Simulation summary

PbBi2S4 in Pnma by r2SCAN+rVV10 => nearest neighbours (Bi–S) 2.67 Å, nearest neighbours (Pb–S) 2.84 Å
tetragonal Bi2O2Se (112)/hexagonal InGaO3 (0001) junction by r2SCAN+rVV10 => work of separation 1.05 J/m², shortest distance across 1.87 Å, interface dipole -0.78 eV
monoclinic C8H10Br2MnN4O2 in C2/c by r2SCAN+rVV10 => mean on site force constant (Mn) 109 N/m, mean on site force constant (C) 823 N/m, mean on site force constant (O) 549 N/m, mean on site force constant (N) 634 N/m, mean on site force constant (H) 248 N/m, mean on site force constant (Br) 45 N/m
tetragonal Nb2Ru5GaB2 (niobium ruthenium gallium boride) in P4/mbm by r2SCAN => plasma frequency 3.60 eV, rms Fermi velocity 3.89 ×10⁵ m/s, resistivity times mean free path 15.9 ×10⁻¹⁶ Ω m², lowest plasma frequency 2.01 eV, highest plasma frequency 5.55 eV, resistivity times mean free path along best axis 7.25 ×10⁻¹⁶ Ω m²
monoclinic ordered Ga0.75Al0.25N in Pm, V_Al by r2SCAN with HSE06 band edges => zero phonon line (electron capture at charge -2) 1.10 eV, relaxation energy (electron capture at charge -2) 0.53 eV, mean phonon energy (electron capture at charge -2) 61 meV, lower bound on the Huang Rhys factor (electron capture at charge -2) 8.7, classical barrier to nonradiative capture (electron capture at charge -2) 0.15 eV, emission peak if radiative (electron capture at charge -2) 0.57 eV
tetragonal Ni5SnP (nickel tin phosphide) in P4/mmm by r2SCAN => states at Fermi level with spin-orbit coupling 0.61 per eV per atom
hexagonal Mo-Ru-Ni compound Mo3Ru2Ni in P-6m2 by HSEsol => calculated band gap 0.00 eV
C54 titanium disilicide, platinum dissolved at low concentration by r2SCAN (remark: it replaces Ti; with a chemical potential of -1.59 eV for the replaced atom) => heat of solution from its element -0.37 eV
rhombohedral K2Zr(BO3)2 in R-3m, negative charge carriers (e⁻) by HSE06 + SOC => highest power factor over relaxation time (300 K) 4.3 ×10¹⁰ W/(m K² s), highest power factor over relaxation time (600 K) 12 ×10¹⁰ W/(m K² s), highest power factor over relaxation time (900 K) 19 ×10¹⁰ W/(m K² s)
hexagonal Y2Ni2Te (yttrium nickel telluride) in P-6m2, (0001) biaxial strain, ε = -2% by r2SCAN => lowest optical phonon at the zone centre (negative if imaginary) 87.71 cm⁻¹
monoclinic Li3Zn2SbO6 in C2/m, V_O, Wyckoff 4i, x = 0.26, y = 0, z = 0.73, growth conditions giving the defect its lowest formation energy by r2SCAN with HSE06 band edges (remark: further charges may be stable) => formation energy with Fermi level in mid gap 1.18 eV
monoclinic Ti3Sn5S12 (titanium tin sulfide) in Pm by r2SCAN+rVV10 => shear modulus 21.4 GPa, Young's modulus 53.4 GPa, Poisson ratio 0.25, density 4.22 g/cm³, hydrostatic bulk modulus 32.8 GPa, universal anisotropy index 1.3